| Compound | Symmetry | Theory | Result |
|---|---|---|---|
| RbPbGeO3F | P-6m2 | HSE06 | unit cell volume 143.2 Å³; number of atoms in the cell 7; volume per atom 20.46 Å³ |
| monoclinic CuIn3 | P21/m | r2SCAN | unit cell volume 172.5 Å³; number of atoms in the cell 8 |
| cubic HfNbCr4 | F-43m | HSE06 | unit cell volume (24 atoms) 335.1 Å³; volume per atom 13.96 Å³ |
| tetragonal Ba2Ca2Ag4Te3SF4 | I4mm | r2SCAN | unit cell volume (32 atoms) 708.1 Å³ |